{"compound": "Zr₃NbSi₂", "space_group": "No. 63", "method": "PET-OMAD-S (machine-learned potential)", "unit cell volume [Å³]": 432.7, "number of atoms in the cell": 24, "volume per atom [Å³]": 18.03}
{"compound": "FeAsSe", "space_group": "P21/c", "method": "PET-OMat-S (machine-learned potential)", "unit cell volume (Z = 4) [Å³]": 191.9, "volume per atom [Å³]": 15.99}
{"compound": "ZrGa₃", "space_group": "No. 221", "method": "revTPSS", "unit cell volume [Å³]": 67.08, "number of atoms in the cell": 4}
{"compound": "SiS₂", "space_group": "No. 140", "method": "PBEsol+D3(BJ)", "remark": "doubtful: it relaxed to a cell whose proportions differ from the given one's by over 8%", "unit cell volume [Å³]": 281.3, "number of formula units Z": 4}